{"formula": "GaAgSc", "sg": "Imm2, orthorhombic", "xc": "DFT-HSE06", "cell volume V [Å³]": 224.5, "number of atoms in the cell": 12, "volume per atom [Å³]": 18.71}
{"formula": "CdPtY", "sg": "I4mm, tetragonal", "xc": "DFT-PBEsol", "conventional cell volume (6 atoms) [Å³]": 122.5}
{"formula": "InSbSe2", "sg": "P4/mmm, tetragonal", "xc": "DFT (LDA)", "conventional cell volume [Å³]": 102.2, "number of formula units Z": 1}
{"formula": "MgPd5P", "sg": "P4/mmm", "xc": "MS-B86bl", "volume of the unit cell [Å³]": 104.8, "number of formula units Z": 1}